| Crystal | Space group | System | Method | Remark | Result |
|---|---|---|---|---|---|
| Zr8Re intermetallic | C2/m | (001) surface plane | r2SCAN | - | specific surface energy 1.48 J/m2 |
| BaSi6N8 | Imm2 | (010) surface, ending in 2 N over N, from the bulk band edges | r2SCAN | - | surface electron affinity 2.32 eV |
| SrCuMg(PO4)2 | P-1 | - | r2SCAN | - | valence-band separation Ev1 − Ev2 within the VBM spin channel 0.24 eV |
| Ir2Rh3Co5 intermetallic | P3m1 | iron incorporated on the cobalt sublattice (site 3 of 5), Fe doping level: 20% | r2SCAN | - | D(E) averaged from about 0.4 eV below to about 0.4 eV above EF 0.987 states/eV per atom; spin polarization P close to the Fermi level -14.75 %; M_tot per cell 11.9 μ_B; maximum local spin moment 3.123 μ_B |
| Sc3Te2Se | R-3m | (01-12) surface plane | r2SCAN | - | specific surface energy 0.62 J/m2 |
| rhombohedral RbTmO2(10-14)/ε-GaSe(0001) junction | - | - | r2SCAN+rVV10 with HSE06 band edges | 4f levels left out | valence band offset ΔEv (positive if lower in GaSe) 0.42 eV; conduction band offset ΔEc (positive if lower in GaSe) 3.75 eV |
| titanium nickel gallium nitride (Ti4NiGaN2) | P-6m2 | - | r2SCAN | - | Ni magnetic moment 0.16 μ_B |
| SnGe3Se8 | C2 | - | SevenNet-l3i5+D3(BJ) (machine-learned potential) | doubtful: it relaxed to a cell whose proportions differ from the given one's by over 8% | bulk modulus 18 GPa |
| silver gold telluride (AgAuTe2) | Immm | - | HSE06 | - | calculated E_gap with SO coupling 0.00 eV |
| CaEu2Ag3Pb3 intermetallic | P-6m2 | - | r2SCAN | - | plasma frequency 1.96 eV; √⟨v_F²⟩ 2.89 ×10⁵ m/s; ρλ 41.6 ×10⁻¹⁶ Ω m²; lowest Drude plasma frequency 1.49 eV; maximum Drude plasma frequency 2.15 eV; best-axis ρλ 35.8 ×10⁻¹⁶ Ω m² |
| Pd2AsSe | P21/c | (001) surface plane, 11.4 Å thick film | r2SCAN | - | average nearest-neighbor distance ⟨dNN⟩ 2.474 Å; z_max − z_min of the slab's atomic positions 11.20 Å; closest atom–atom distance 2.423 Å |
| BaSrPd2In2 | P-3m1 | - | r2SCAN | - | E_form -0.62 eV atom⁻¹ |
| ZrTa2N4 | Cmcm | - | r2SCAN | - | Re εr at 633 nm wavelength 1.1; ε″(633 nm) 7.1 |
| rock-salt yttrium nitride | Fm-3m | - | r2SCAN | - | modulus of rigidity (G) 129 GPa; E 308 GPa |
| EuYbSn intermetallic | P63/mmc | - | r2SCAN | - | Eu magnetic moment 7.04 μ_B; Yb magnetic moment -0.13 μ_B; Sn magnetic moment -0.12 μ_B |
| V6RhPt intermetallic | Pm-3 | - | r2SCAN | - | dNN(V–V) 2.37 Å; shortest V–Rh distance 2.66 Å; shortest V–Pt distance 2.67 Å |